First-principles data

BaTaNbO6 (No. 99) was studied in r2SCAN, where its volume of the unit cell (9 atoms) equals 129.3 Å³ and its volume per atom equals 14.37 Å³.

indium mononitride (No. 216) was studied in PET-MAD-S 1.6 (machine-learned potential), where its unit-cell volume (8 atoms) equals 124.8 Å³ and its volume per atom equals 15.59 Å³.

Within LDA, hafnium(IV) oxide (No. 137) is found to have a cell volume V (6 atoms) of 62.33 Å³.

BaCa3O4 (No. 123) was studied in PBEsol, where its conventional cell volume equals 125.6 Å³ and its number of formula units Z equals 1.

In6ZnGeN8 (No. 111) was studied in r2SCAN, where its volume of the conventional unit cell equals 232.2 Å³, its number of atoms in the cell equals 16 and its volume per atom equals 14.51 Å³.

Ag6SbPS6 (R3) was studied in PBEsol, where its conventional cell volume (hexagonal axes, 42 atoms) equals 874.6 Å³.

KLiMn2As2 (No. 129) was studied in r2SCAN, where its unit cell volume (12 atoms) equals 256.9 Å³.

TiNbF6 (No. 225) was studied in r2SCAN, where its unit cell volume equals 521.6 Å³ and its number of formula units Z equals 4.

CrSn4 (No. 229) was studied in r2SCAN, where its unit cell volume equals 256.2 Å³ and its number of formula units Z equals 2.

Within HSE06, BaSr3Sn2O8 (No. 38) is found to have a volume of the unit cell of 426.4 Å³, a number of formula units Z of 2 and a volume per atom of 15.23 Å³.

Within r2SCAN, AgCuAlGaSe2Te2 (C2) is found to have a volume of the unit cell (16 atoms) of 416.3 Å³ and a volume per atom of 26.02 Å³.

CsO3Cl (R3m) was studied in AM05, where its unit cell volume (hexagonal axes, 15 atoms) equals 287.8 Å³.

CaDyCo3As4 (I4/mmm) was studied in PBE, where its unit cell volume (Z = 4) equals 612.0 Å³.

TiAl2 (Cmmm) was studied in LAK, where its unit cell volume (Z = 4) equals 191.4 Å³.

Within r²SCAN+rVV10, LaThN (No. 164) is found to have a volume of the unit cell of 146.4 Å³ and a number of formula units Z of 2.

TlPbSbO6 (P312) was studied in r2SCAN, where its unit cell volume equals 120.6 Å³ and its number of formula units Z equals 1.

Within PBE, K2TaNbO6 (No. 160) is found to have a unit cell volume (hexagonal axes, 30 atoms) of 395.3 Å³ and a volume per atom of 13.18 Å³.

Cs5Rb3Ca4Cl16 (Pmc21) was studied in r²SCAN+rVV10, where its cell volume V (56 atoms) equals 1897 Å³.

Within r2SCAN, GaAlSb2 (No. 21) is found to have a unit cell volume of 187.9 Å³ and a number of formula units Z of 2.

Within r2SCAN, CrIr2O6 (No. 136) is found to have a unit cell volume (Z = 2) of 185.6 Å³.

Within PBE+D4, AuZn (R-3m) is found to have a volume of the conventional unit cell (hexagonal axes) of 95.01 Å³, a number of formula units Z of 3 and a volume per atom of 15.83 Å³.

Within r²SCAN+D3(BJ)-ATM, InSbTe2S (No. 8) is found to have a unit cell volume of 594.8 Å³, a number of formula units Z of 4 and a volume per atom of 29.74 Å³.

Within PBEsol, RaBa2Se3 (No. 164) (remark: doubtful: it relaxed to a cell whose proportions differ from the given one's by over 8%) is found to have a conventional cell volume of 217.1 Å³ and a number of atoms in the cell of 6.

Within PBEsol, AlInN2 (No. 115) is found to have a cell volume V (4 atoms) of 51.06 Å³ and a volume per atom of 12.76 Å³.

Within r²SCAN+U, praseodymium chromate(V) (No. 141) is found to have a unit cell volume of 351.4 Å³ and a number of formula units Z of 4.

Within SOGGA, Sr2CuMnO3Se (No. 129) is found to have a unit-cell volume (16 atoms) of 236.8 Å³.

Within PBEsol, octalithium silicate (No. 185) is found to have a volume of the unit cell (30 atoms) of 268.0 Å³.

Within PBE, příbramite (copper antimony diselenide) (No. 62) is found to have a volume of the conventional unit cell (16 atoms) of 393.2 Å³.

Within PBEsol, LaAuPb (No. 186) is found to have a volume of the conventional unit cell of 157.9 Å³ and a number of formula units Z of 2.

Within r2SCAN, MgCdZnSe3 (No. 44) is found to have a cell volume V of 310.4 Å³ and a number of formula units Z of 2.

L10 MnPd (No. 123) was studied in HISS (remark: not the ground state), where its unit-cell volume (2 atoms) equals 31.59 Å³.

NdMnAl4 (Cmcm) was studied in PBE, where its unit cell volume equals 448.6 Å³, its number of formula units Z equals 4 and its volume per atom equals 18.69 Å³.